trigonal LaSc2NC2 (P-3m1) by MACE-MPA-0 (machine-learned potential) -> formation energy -0.51 eV per atom
orthorhombic W6PbGe2P3 (Cmm2) by optB88-vdW (remark: doubtful: it includes the strain energy of another functional's geometry) -> formation energy 0.15 eV per atom
tetragonal BaNiIn6 (P4/mmm) by r2SCAN -> formation energy -0.35 eV per atom
monoclinic Rb3PuBr7 (Cm) by r2SCAN+rVV10 -> formation energy -1.80 eV per atom
orthorhombic Ag2AlF5 (Immm) by PBEsol -> formation energy -2.25 eV per atom
monoclinic B2S3 (P2_1/c) by optB86b-vdW -> formation energy -0.43 eV per atom [expt.: formation enthalpy = -60.3 kcal/mol (298.15 K, crystalline)]
orthorhombic Ta4BeB3 (Pmm2) by r2SCAN -> formation energy -0.77 eV per atom
MgMn2HgSTe3 (Pm) by LDA (remark: not the ground state; doubtful: it includes the strain energy of another functional's geometry) -> formation energy -0.10 eV per atom
MoFe2Si5 (P-4n2) by r2SCAN -> formation energy -0.18 eV per atom
tetragonal ZnSc4Zr (P4/mmm) by MACE-MPA-0 (machine-learned potential) -> formation energy -0.10 eV per atom
monoclinic LiLaS2 (P2_1/c) by r2SCAN -> formation energy -2.15 eV per atom
monoclinic LaNi3O6 (C2/m) by r2SCAN+U -> formation energy -1.65 eV per atom